Q: What does DD-RSH-CAM give for a vacant O site (Va_O) in Ag2ZnO4 in I41/a, no. 88 (remark: The perfect crystal gains by a distortion that a defect or a carrier set off in another calculation, so it is probably unstable at 0 K, and these numbers are for the undistorted form)?
A: The charge-state transition level (2+/+) referenced to the VBM is 0.58 eV, the charge-state transition level (2+/+) under the CBM is 1.95 eV, the charge-state transition level (-/2-) referenced to the VBM is 2.14 eV and the charge-state transition level (-/2-) under the CBM is 0.39 eV.

Q: What does HSEsol give for Mg3Se2Te in P3m1, no. 156?
A: The theoretical direct gap Eg,dir is 2.369 eV.

Task: estimate the r²SCAN+rVV10 result for CdGaSbTe in R3m, no. 160 (at 600 kelvin).
Answer: ω at 50% κph accumulation (100 nm grains) 48 cm^-1 and ω at 90% κph accumulation (100 nm grains) 97 cm^-1

Task: estimate the HSE06 result for a Sr–S defect pair (Sr_Hf–S_O) in baddeleyite-type hafnium(IV) oxide (remark: S_O–Sr_Hf(+4) may not be converged; S_O(+8) may not be converged; the host may rearrange around Sr_Hf(+2)).
Answer: binding energy Eb (Fermi level at the host's own trapped hole's level, isolated defects minus complex) 0.51 eV

Q: What does r2SCAN give for Y4N3 in I4/mmm, no. 139?
A: The ⟨V_Bader⟩(Y) is 15.8 Å3 and the ⟨V_Bader⟩(N) is 16.7 Å3.

Task: estimate the SevenNet-l3i5 (machine-learned potential) result for TiTaMoRu in P4mm.
Answer: E_form -0.46 eV per atom

Q: What does r²SCAN+rVV10 shifted to the HSE06 gap give for C8H8N18O8 in P-1?
A: The direct-transition absorption onset at α = 1 × 10⁴ cm⁻¹ is 2.92 eV, the theoretical offset of the absorption onset above the band gap is 0.05 eV, the direct-transition absorption onset at α = 10 × 10⁴ cm⁻¹ is 3.16 eV, the direct optical absorption coefficient α at λ = 589 nm is 0.00 per μm and the ideal solar conversion efficiency of a 0.5 micron thick PV cell without phonon-assisted absorption is 5.2 %.

Task: estimate the r²SCAN+rVV10 result for orthorhombic SrCaSn (100) on top of monoclinic HZO (001) [ferroelectric hafnia (100)].
Answer: work per unit area to separate the interface into two free surfaces 0.894 J/m^2, shortest interatomic distance across the interface 2.28 Å and interface dipole (ID) -1.12 eV

Task: estimate the r2SCAN result for La4O4TeF2 in I4/mmm, no. 139.
Answer: shear modulus μ 43 GPa and Young's modulus 111 GPa

Q: What does r²SCAN+rVV10 give for C11H12N2S in P-1?
A: The electron effective mass me* at 20° to [01−1] is 2.7 m₀, the effective electron mass at 22° to the b* axis is 12 m₀ and the electron effective mass in a direction tilted 6 degrees from the a axis is 16 m₀.

Q: What does r2SCAN give for Ca4Au3As in I4/mmm, no. 139?
A: The unscreened Drude plasma energy is 4.40 eV, the smallest principal value of unscreened ħω_p is 4.33 eV, the first (lowest) plasmon energy is 11.76 eV, the plasmonic FOM (−Re ε/Im ε) at 633 nm is 0.14, the solar absorptance of an opaque sample is 44 % and the VLT (10 nm film) is 25 %.

Task: estimate the r²SCAN+rVV10 result for LaSbTe(100) surface in P4/nmm, no. 129 (LaSbTe termination above LaSbTe).
Answer: WF 4.26 eV

Q: What does r2SCAN give for Gd2O2(CN2) in P63/mmc?
A: The energy separation to the next valence band of the same spin is 0.00 eV.

Q: What does r²SCAN+rVV10 with HSE06 band edges give for Pnma YFeO3(001) on Pnma LaGaO3(100)?
A: The barrier height for holes going from YFeO3 to LaGaO3 is 1.13 eV and the barrier height for electrons going from LaGaO3 to YFeO3 is -0.748 eV.

Task: estimate the r2SCAN result for VFeIr2 in P4/mmm.
Answer: Re(ε) at 633 nm 9.1 and imaginary part of the relative permittivity at 633 nm 41

Q: What does r2SCAN give for Sc2GeTe in R-3m, no. 166?
A: The atomic volume is 23.4 Å³ per atom.

Q: What does r2SCAN give for NaLiO2 in P63/mmc?
A: The shear modulus μ is 45.0 GPa, the Young's modulus is 111 GPa, the Poisson's coefficient ν is 0.23, the ρ_calc is 2.56 g/cm3, the bulk modulus under hydrostatic loading is 69.0 GPa and the universal elastic anisotropy (AU) is 0.18.

Task: estimate the r2SCAN result for Zr4Ta2Ge3C3 in C2/c.
Answer: atomic volume 15.6 Å³ per atom

Task: estimate the PBEsol result for Fe3Co5 in P3m1 (remark: without LO-TO splitting).
Answer: highest optical phonon frequency at Γ 322 cm^-1

Q: What does r2SCAN give for Y2Ni2Ga7Ge in Amm2?
A: The ρ_calc is 7.01 g/cm3, the energy relative to competing phases is 26 meV/atom, the E_coh is 3.98 eV per atom and the DOS at the Fermi level is 0.25 per eV per atom.

Q: What does r2SCAN give for W2RhPt in P4/mmm, no. 123?
A: The shear modulus μ is 170 GPa, the Young's modulus is 432 GPa, the Poisson's coefficient ν is 0.27, the ρ_calc is 18.5 g/cm3, the bulk modulus under hydrostatic loading is 320 GPa and the universal elastic anisotropy (AU) is 1.3.

Q: What does r2SCAN give for PbHgSTe in I-4m2?
A: The ρ_calc is 8.453 g/cm3, the mean distance to the closest neighbouring atom is 2.924 Å, the unit cell dimension a is 6.104 Å, the cell length c is 11.97 Å and the ⟨d⟩ from the Hg site to its 6 NNs is 3.010 Å.

Q: What does r²SCAN with HSE06 band edges give for a vacant O site (Va_O) in antiperovskite Ca3SnO in Pm-3m, no. 221 (in the growth regime where the defect forms most readily) (remark: further charges may be stable)?
A: The formation energy (EF = Eg/2) is 0.38 eV.

Task: estimate the the RPA on a reaction (on r²SCAN's orbitals, with some energies from r²SCAN) result for AlSnF7 in Imma, no. 74 (reaction: cathode_Li) (remark: from its rivals and with the correction of another form of a product).
Answer: RPA average voltage vs. Li down to 1.5 V 3.23 V